Computed values

[HSE] Na2UPuSe4 (P2/m): calculated band gap = 0.52 eV
[HSE] monoclinic N2OZr2 (C2/m), ε_biax = +2% in the (100) plane: calculated band gap = 2.78 eV
[HSE] cubic CaMnO6SrW (F-43m): calculated band gap = 2.58 eV
[HSE] cubic EuPo (Fm-3m): calculated band gap = 0.85 eV
[BEEF-vdW] Hf3NbC2N2 (P4mm): calculated band gap = 0.00 eV
[vdW-DF3-opt2] Ga5PAs3Sb (R3m): calculated band gap = 0.00 eV
[r²SCAN+D3(BJ)] tetragonal C4CaO4 (I4_1/amd): calculated band gap = 4.27 eV
[r²SCAN] tetragonal Co4Ga3Ta(100) (I4/mmm), t_film = 10.2 Å: calculated band gap = 0.00 eV
[HSE] C20H17O2P (Cc): calculated band gap = 4.29 eV
[HSE06+D3(BJ)] orthorhombic BrClH4Hg2N2 (Pmm2): calculated band gap = 3.55 eV
[GGA-PBEsol] GaAl3As3Sb (Cm): calculated band gap = 0.85 eV
[HSE] orthorhombic HLuS2 (Cmc2_1): calculated band gap = 3.03 eV
[r²SCAN0] orthorhombic O5Rb3Re (P2_12_12_1): calculated band gap = 5.53 eV
[r²SCAN] orthorhombic AlPo6Y3 (Cmc2_1): calculated band gap = 1.12 eV
[HSE] monoclinic BaCaLa2Se4 (P2/m): calculated band gap = 0.00 eV
[GGA-PBEsol] orthorhombic AuOSY (Cmme), ε_biax = +1% in the (001) plane: calculated band gap = 0.37 eV